Calculated properties

Q: What does DFT-r2SCAN give for La3Ti2TaO11 (space group Pmc21)?
A: The E_coh (SOC) is 7.10 eV/atom.

Task: estimate the r²SCAN+rVV10 result for OsOCl3 (space group #136).
Answer: E_coh (SOC) 3.82 eV/atom

Measurements on HfCl4 (P2/c) find a cohesive energy of 4.33 eV per atom (heats of formation).
Q: What does r²SCAN+rVV10 give for HfCl4 (space group #15)?
A: The E_coh (SOC) is 4.45 eV/atom.